Simulation summary

Calculations on intermetallic SrScGa (No. 129) with DFT (r2SCAN) yield a unit cell volume (Z = 2) of 172.0 Å³.
With rVV10, we obtain for TaZr2S5Te (No. 8) a unit cell volume (Z = 2) of 426.6 Å³ and a volume per atom of 23.70 Å³.
With r2SCAN+rVV10, we obtain for LaRh2PtB (lanthanum rhodium platinum boride) (No. 123) a unit-cell volume (5 atoms) of 78.49 Å³.
Calculations on Ti2Ir2AlB2 (titanium iridium aluminum boride) (No. 65) with DFT (PBE) yield a unit-cell volume of 166.6 Å³ and a number of atoms in the cell of 14.
Calculations on LiZnGe (lithium zinc germanide) (No. 216) with DFT (PBEsol) yield a volume of the unit cell of 199.4 Å³, a number of atoms in the cell of 12 and a volume per atom of 16.62 Å³.
Calculations on monoclinic disodium carbonate with PET-OMAD-S+D3(BJ) (machine-learned potential) yield a conventional cell volume of 264.9 Å³, a number of atoms in the cell of 24 and a volume per atom of 11.04 Å³.
Calculations on RbNaCd2Bi2 (P4mm) with SCAN yield a unit cell volume (6 atoms) of 202.7 Å³.
With DFT (PBEsol), we obtain for MgSc2NbO6 (R32) a volume of the unit cell (hexagonal axes) of 350.2 Å³ and a number of formula units Z of 3.
With DFT (PBE), we obtain for cubic HfO2 (Fm-3m) a volume of the unit cell (Z = 4) of 132.1 Å³.
With CHGNet 0.3.0 (machine-learned potential), we obtain for In3GaP4 (indium gallium phosphide) (No. 8) a volume of the conventional unit cell (16 atoms) of 392.7 Å³ and a volume per atom of 24.54 Å³.
Calculations on Cd3SSeTe (No. 156) with DFT (PBE) (remark: doubtful) yield a unit cell volume (Z = 1) of 183.5 Å³ and a volume per atom of 30.58 Å³.
Calculations on A15 triniobium germanide with TM yield a cell volume (8 atoms) of 134.5 Å³.